Simulation summary

Within r2SCAN+rVV10, LaLuO3 (001)/Rh2S3 (001) is found to have a work of separation of 1.75 J/m², a shortest distance across of 2.08 Å and an interface dipole of -2.03 eV. NdGa2 (10-11)/YPt2 (100) was studied in r2SCAN+rVV10, where its work of separation equals 2.60 J/m², its shortest distance across equals 2.52 Å and its contact potential equals -0.565 eV. Within r2SCAN+rVV10, TiAl (101)/Mg2NF (100) (remark: this method failed a lab check: work of separation) is found to have a work of separation of 1.31 J/m². Pm-3m TmAu(110) on Pm-3m HoTl(110) was studied in r2SCAN+rVV10, where its work of separation equals 1.93 J/m², its shortest distance across equals 2.84 Å and its contact potential equals -0.169 eV. P21/m HfS3(001) on Pbcn Rh2O3(001) was studied in r2SCAN+rVV10, where its work of separation equals 0.597 J/m², its shortest distance across equals 2.45 Å and its interface dipole equals -1.05 eV. CrB-structured VB (111) covered by Li (110) was studied in r2SCAN+rVV10, where its work of separation equals 2.26 J/m², its work of adhesion (at most twice the metal's surface energy) equals 1.10 J/m², its contact angle equals 0 degrees and its spacing equals 1.83 Å. Y2MoO6 (100)/Rb3AuO (100) was studied in r2SCAN+rVV10, where its work of separation equals 1.40 J/m², its shortest distance across equals 2.22 Å and its interface dipole equals 1.91 eV. Ru (10-10)/Ti3AlN (100) was studied in r2SCAN+rVV10, where its work of separation equals 4.64 J/m², its shortest distance across equals 2.36 Å and its contact potential equals 0.69 eV. ScAl3N4 (010) [wurtzite (11-20)]/NiSi3P4 (101) was studied in r2SCAN+rVV10, where its work of separation equals 1.54 J/m², its shortest distance across equals 1.77 Å and its interface dipole equals -2.12 eV. SmSF (001)/hexagonal Si3N4 (10-10) was studied in r2SCAN+rVV10, where its work of separation equals 1.37 J/m², its shortest distance across equals 2.19 Å and its interface dipole equals 0.28 eV. P63/mmc Ti3Al(10-10) on Fm-3m Cu(111), fit 2 was studied in r2SCAN+rVV10, where its work of separation equals 3.55 J/m², its shortest distance across equals 2.35 Å and its contact potential equals -0.624 eV. Within r2SCAN+rVV10, P63/mmc Ru(0001) on P42/mnm SnO2(100), fit 2 (remark: this method failed a lab check: work of separation) is found to have a work of separation of 2.17 J/m². Within r2SCAN+rVV10, Pm-3m PdCu3(110) on I-42m Ag2BaGeS4(110) (remark: this method failed a lab check: work of separation) is found to have a work of separation of 1.65 J/m². Rh(111) on GeO2(101) (rutile structure) was studied in r2SCAN+rVV10 (remark: this method failed a lab check: a work of adhesion's change between two substrates), where its work of separation equals 1.73 J/m², its work of adhesion (at most twice the metal's surface energy) equals 1.73 J/m² and its contact angle equals 111 degrees. CuZn(110) on TaN(10−10) (tungsten carbide structure) was studied in r2SCAN+rVV10, where its work of separation equals 1.78 J/m², its work of adhesion (at most twice the metal's surface energy) equals 1.78 J/m², its contact angle equals 84 degrees and its spacing equals 2.00 Å. BaSrTi2O6 (100) [perovskite (110)]/Bi2Al4O9 (100), lattice match 3 was studied in r2SCAN+rVV10, where its work of separation equals 0.242 J/m² and its shortest distance across equals 2.56 Å. Within r2SCAN+rVV10, P-3m1 PtSe2(0001) on I4/mcm Mo5Si3(110) is found to have a work of separation of 1.63 J/m², a shortest distance across of 2.42 Å and a contact potential of 0.388 eV. HfH2 (112)/BeS (100), lattice match 2 was studied in r2SCAN+rVV10 (remark: this method failed a lab check: work of separation), where its work of separation equals 1.84 J/m². Within r2SCAN+rVV10, F-43m CdTe(100) on P4/nmm LaSF(001) is found to have a work of separation of 0.360 J/m², a shortest distance across of 2.67 Å and an interface dipole of 0.227 eV. Within r2SCAN+rVV10, scheelite-structured LiYF4 (101) covered by CuPd (110) (remark: this method failed a lab check: a work of adhesion's change between two substrates) is found to have a work of separation of 0.51 J/m², a work of adhesion (at most twice the metal's surface energy) of 0.51 J/m² and a contact angle of 137 degrees. MnP-structured PdSi (011) covered by Ru (0001) was studied in r2SCAN+rVV10 (remark: this method failed its lab check), where its work of separation equals 3.82 J/m², its work of adhesion (at most twice the metal's surface energy) equals 3.82 J/m² and its contact angle equals 80 degrees. Within r2SCAN+rVV10, P4/nmm BiOCl(001) on Pa-3 MgTe2(110) is found to have a work of separation of 0.32 J/m², a shortest distance across of 2.42 Å and an interface dipole of -0.16 eV. I4/mmm NbGa3(112) on P63/mmc Mg(10-10), fit 4 was studied in r2SCAN+rVV10, where its work of separation equals 2.05 J/m², its shortest distance across equals 2.69 Å and its contact potential equals 0.796 eV. Fm-3m Pt(100) on Fm-3m Pb(100) was studied in r2SCAN+rVV10, where its work of separation equals 3.17 J/m², its shortest distance across equals 2.73 Å and its contact potential equals 1.87 eV.